{"formula": "LaRhNiSnSb", "sg": "P4/nmm", "case": "(100) plane strained biaxially by -1%", "xc": "r2SCAN", "c-axis lattice parameter [Å]": 10.39, "density ρ [g/cm³]": 8.794, "mean distance to the closest neighbouring atom [Å]": 2.689, "minimum distance from La to its nearest neighbors [Å]": 3.335, "longest La bond length in the first coordination shell [Å]": 3.449, "strain along the (100) plane normal [%]": 0.864}
{"formula": "Mg3HgSe4", "sg": "P-43m", "xc": "PBEsol", "CBM effective mass [m0]": 0.13}
{"formula": "MgCuAl intermetallic", "sg": "Cmcm", "xc": "r2SCAN", "avg. Bader charge (Mg) [e]": 1.55, "avg. Bader charge (Cu) [e]": -2.20, "avg. Bader charge (Al) [e]": 0.65}
{"formula": "strontium zinc oxide (Sr₂ZnO₃)", "sg": "C2/c", "case": "evaluated at temperature T = 300 K", "xc": "r2SCAN", "third- to second-order force ratio F3/F2 in percent at classical thermal displacements": 20, "four-phonon percentage of the total scattering rate of heat-carrying phonons": 12, "100 × κC/(κP + κC)": 25}
{"formula": "TmNi₂Al₃ intermetallic", "sg": "P6/mmm", "case": "(10-10) surface plane, top layer 2 Al, then Ni", "xc": "r2SCAN", "workfunction [eV]": 4.6}
{"formula": "strontium palladium oxide (Sr₂PdO₄)", "sg": "Pbam", "xc": "r2SCAN", "E_form [eV/atom]": -2.0}
{"formula": "Sr₂Ag₃Ga₂ intermetallic", "sg": "Cmcm", "xc": "r2SCAN", "avg. Bader charge (Sr) [e]": 1.37, "avg. Bader charge (Ag) [e]": -0.76, "avg. Bader charge (Ga) [e]": -0.23}
{"formula": "RhAsSe", "sg": "P2₁3", "xc": "r2SCAN", "centroid of the Rh-projected phonon DOS [cm⁻¹]": 197, "centroid of the As-projected phonon DOS [cm⁻¹]": 212, "centroid of the Se-projected phonon DOS [cm⁻¹]": 199}
{"formula": "Ca2AgInTe4", "sg": "I-42m", "xc": "HSE06", "remark": "doubtful", "directionally averaged hole effective mass (harmonic mean) [m0]": 1.539}
{"formula": "Pm-3m NdCd (100) with an Im-3m V (100) overlayer", "xc": "r2SCAN+rVV10", "interface separation energy [J/m^2]": 2.49, "d_min (film–substrate) [Å]": 2.78, "Φ(film) − Φ(substrate) [eV]": 0.854}
{"formula": "BaAuSeF", "sg": "Cmme", "case": "evaluated at temperature T = 300 K", "xc": "r2SCAN", "κL [W/m-K]": 1.4, "monoisotopic lattice thermal conductivity [W/m-K]": 1.4, "lattice thermal conductivity of a polycrystal with 100 nm grains [W/m-K]": 1.0, "thermal diffusivity due to phonons [mm²/s]": 0.83, "constant-volume volumetric heat capacity ρc_v [MJ/(m³ K)]": 1.68, "specific-heat-weighted anharmonic phonon linewidth in percent of frequency": 6.1}
{"formula": "magnesium cadmium telluride (Mg₂CdTe₃)", "sg": "Cc", "xc": "GW (G0W0 from r2SCAN)", "calculated Eg (direct) [eV]": 3.28, "VBM quasiparticle weight Z": 0.78, "QP weight at the CBM": 0.81, "calculated band gap including spin-orbit coupling [eV]": 3.02, "calculated lowest direct energy gap with spin–orbit effects [eV]": 3.02}
{"formula": "Ni₇Pt intermetallic", "sg": "Fm-3m", "xc": "r2SCAN", "reflectance at a wavelength of 450 nm [%]": 71, "reflectance at a wavelength of 550 nm [%]": 69, "reflectance at a wavelength of 633 nm [%]": 69, "reflectance at a wavelength of 650 nm [%]": 69}
{"formula": "YSn₂S₃Cl", "sg": "Cm", "xc": "r2SCAN+rVV10", "calculated energy band gap [eV]": 1.7}
{"formula": "amorphous Zn40Ga24Si21Sn15 oxide", "xc": "r2SCAN+rVV10", "remark": "a learned potential made the glass; this method failed its lab check; its conductivities tend to be low", "harmonic (Allen-Feldman) thermal conductivity at 600 K [W/m-K]": 0.786}
{"formula": "CoCr₃(PO₄)₄", "sg": "Pm", "xc": "r2SCAN+U shifted to the HSE06 gap", "calculated onset–gap separation (E_onset − E_gap) [eV]": 0.13, "direct-transition absorption onset at α = 10 × 10⁴ cm⁻¹ [eV]": 2.82, "direct absorption coefficient at 589 nm [per μm]": 0.00, "photovoltaic efficiency limit of a 0.5 μm film from direct optical transitions [%]": 14.9}